Computed values

Cs2LiAlF6 (P-3m1), on the lattice of Cs2LiRhF6
functional: DSH
computed lowest direct bandgap: 13.21 eV

orthorhombic AgCr(SeO3)2 (Pna2_1, orthorhombic)
functional: HSE06
max. abs. magnetic moment per Cr atom (within atomic spheres): 2.46 μ_B

orthorhombic In3GaAs2Sb2 (Pmm2, orthorhombic)
functional: GAM
computed energy band gap: 0.00 eV

monoclinic C5H12ClN (P2_1/c, monoclinic)
functional: HSE06
computed min. direct gap: 4.82 eV
computed E_gap with SO coupling: 4.81 eV

Ca2PtAl3 (P63/mmc), neutral Al-on-Pt antisite, 36-atom cell, from the pure elements
functional: PET-OMAD-S (machine-learned potential)
formation energy E_f: 2.38 eV

tetragonal La5In2Sb (I4/mcm, tetragonal)
functional: r2SCAN
first-neighbor distance r(In–In): 3.19 Å
shortest La–In distance: 3.29 Å
shortest La–Sb distance: 3.37 Å

monoclinic Li3CeBr6 (C2, monoclinic)
functional: r²SCAN+U
distance to the convex hull: 34 meV atom⁻¹
mass density: 3.81 g/cc

Bi4Ti3O12 (Pc)
functional: r²SCAN shifted to the HSE06 gap+SOC
zero-frequency electronic refractive index: 2.42
optical dielectric constant: 5.86
index of refraction at 589 nm: 2.52
long-wavelength refractive-index anisotropy: 0.063
refractive-index anisotropy at 589 nm: 0.076
constringence: 20
experimental value: Bi4Ti3O12 (phase not stated): refractive index = 2.59 (single crystal)

tetragonal CaFePN(101) slab (P4/nmm, tetragonal), outermost layer Ca, subsurface Fe
functional: r2SCAN
Ca surface-atom displacement along the outward normal, referenced to the slab center: -0.26 Å

θ-Al2O3, Al monovacancy adjacent to Al-site Ga (V_Al–Ga_Al)
functional: HSE06
remark: Ga_Al–v_Al(-3) may not be converged; v_Al(-3) may not be converged
E_bind for Ga_Al^{0} + V_Al^{3-} ⇌ (Ga_Al–V_Al)^{3-} (isolated defects minus complex): 0.13 eV

monoclinic Sn2BiTeSe3 (C2, monoclinic)
functional: PBEsol
mean density of states in a window of roughly ±0.4 eV centred on EF: 0.326 states/eV per atom

monoclinic MoSSe (Cm, monoclinic)
functional: CHGNet 0.3.0+D3(BJ) (machine-learned potential)
lowest Γ-point phonon frequency excluding acoustic modes (imaginary reported as negative): 113.5 cm-1

Mg2CdNd (Fm-3m)
functional: HSE12
remark: doubtful: the run may have ended in a false, metastable or unconverged electronic or spin state
magnetization M: 1.02 μ_B/atom

trigonal HfZr2N3 (P-3m1, trigonal)
functional: r2SCAN
shortest Hf–N distance: 2.25 Å
shortest Zr–N distance: 2.28 Å

orthorhombic CN (Pnnm, orthorhombic), under uniaxial strain of -0.5% in the [010] direction
functional: MACE-MPA-0+D3(BJ) (machine-learned potential)
E_strained − E_unstrained: 0.166 meV atom⁻¹
uniaxial stress (+ tensile, − compressive): -1.777 GPa

orthorhombic Nb6W5Mn (Immm, orthorhombic)
functional: r2SCAN
shortest Nb–W distance: 2.77 Å
shortest Nb–Mn distance: 2.79 Å

tetragonal LaSc2Ga3 (P4/mmm, tetragonal)
functional: HSE06
formation energy per atom: -0.63 eV atom⁻¹

tetragonal V2CrNiIr2Al2 (P-4m2, tetragonal)
functional: r2SCAN
EFG tensor eigenvalue Vzz for V: -1.55 ×10²¹ V/m²
(Vxx − Vyy)/Vzz at the V site: 0.76
magnitude of e²qQ/h at the V site: 1.95 MHz
max. NQR freq. (V): 0.392 MHz
EFG tensor eigenvalue Vzz for Cr: -0.30 ×10²¹ V/m²
(Vxx − Vyy)/Vzz at the Cr site: 0.00

rhombohedral BaBiO3 (R-3, rhombohedral)
functional: r2SCAN
mean atoms-in-molecules (AIM) charge on Ba: 1.60 e
mean atoms-in-molecules (AIM) charge on Bi: 2.26 e
mean atoms-in-molecules (AIM) charge on O: -1.28 e

Rb3CeAc3O8 (R-3m)
functional: r2SCAN
shortest Ce–O distance: 2.29 Å
shortest Ac–O distance: 2.51 Å
shortest Rb–O distance: 3.02 Å

rhombohedral ordered In0.5Al0.5As (R3m, rhombohedral), mobile holes (h⁺)
functional: HSE06+SOC
Seebeck coefficient S at T = 600 K and doping concentration 1e+18 cm⁻³: 516 μV K⁻¹
Seebeck coefficient S at T = 600 K and doping concentration 1e+19 cm⁻³: 325 μV K⁻¹
Seebeck coefficient S at T = 600 K and doping concentration 1e+20 cm⁻³: 172 μV K⁻¹
Seebeck coefficient S at T = 600 K and doping concentration 1e+21 cm⁻³: 67 μV K⁻¹

wurtzite-kesterite Cu2ZnSiS4
functional: r2SCAN
remark: signs depend on the cell's orientation
second-order nonlinear coefficient d32: -12.6 pm/V
second-order nonlinear coefficient d31: 9.55 pm/V
second-order nonlinear coefficient d11: -7.05 pm/V
second-order nonlinear coefficient d33: 2.80 pm/V
second-order nonlinear coefficient d13: -1.54 pm/V
second-order nonlinear coefficient d12: -0.09 pm/V

Ni2FeGeO6 (P1)
functional: r²SCAN+U shifted to the HSE06 gap
RI at 589 nm (vibration direction 57° from b): 2.37
n (λ = 589 nm, E at 7° to c): 3.10
refractive index at 589 nm for light polarized at 15° to a: 3.49

tetragonal ordered MgTe0.5S0.5 (I-42d, tetragonal)
functional: r2SCAN
Frohlich parameter (hole): 2.5
electron Fröhlich coupling constant: 0.67

rhombohedral InAl4N2Sb3 (R3m, rhombohedral)
functional: r2SCAN
mass density: 4.622 g/cc
average distance from each atom to its closest neighbor: 2.238 Å
cell length a: 3.935 Å
length of lattice vector c: 49.51 Å
mean Sb-site bond distance (CN = 4): 2.611 Å

MoCrPt6 (P4/mmm)
functional: r2SCAN
(Vxx − Vyy)/Vzz at the Mo site: 0.00
EFG tensor eigenvalue Vzz for Cr: -1.55 ×10²¹ V/m²
(Vxx − Vyy)/Vzz at the Cr site: 0.00

rhombohedral Hf2TiTe6 (R-3, rhombohedral)
functional: rVV10
mean atomic volume: 30.3 A^3/atom

FePS4 (C2/m)
functional: HSE06
remark: doubtful: the run may have ended in a false, metastable or unconverged electronic or spin state
computed energy band gap: 1.33 eV

triclinic RbTl2MnI6 (P1, triclinic)
functional: r²SCAN+U+rVV10
mean atomic volume: 41.5 A^3/atom

monoclinic Zn2Sn2As3N (C2, monoclinic), mobile holes (h⁺)
functional: r²SCAN+SOC
remark: The undoped crystal's own electrons and holes change the coefficient by 10 μV/K or more up to 10¹⁹ per cm³ at 300 K, up to 10²⁰ at 600 K and up to 10²⁰ at 900 K, and the second set's often at heavier doping and lower temperature too. Those values, of which some even have their sign reversed, hang on the gap, and on giving electrons and holes the same relaxation time. r2SCAN usually makes a gap too narrow. HSE06 gives these bands a gap of 0.27 eV
maximum S²σ/τ at 300 K: 9.7 ×10¹⁰ W/(m K² s)
maximum S²σ/τ at 600 K: 34 ×10¹⁰ W/(m K² s)
maximum S²σ/τ at 900 K: 61 ×10¹⁰ W/(m K² s)

Ga3Al (I4/mmm)
functional: r2SCAN
average QTAIM atomic volume of Ga: 18.2 Å3
average QTAIM atomic volume of Al: 14.1 Å3

GaTiTaO6 (P42nm)
functional: r²SCAN shifted to the HSE06 gap
direct absorption onset at α = 1 μm⁻¹: 4.35 eV
computed absorption edge offset above Eg: 0.84 eV
direct absorption onset at α = 10 μm⁻¹: 4.66 eV
589 nm absorption coefficient due to k-conserving transitions: 0.00 per μm
ideal solar cell efficiency for a 0.5 μm thick absorber with direct absorption only: 0.0 %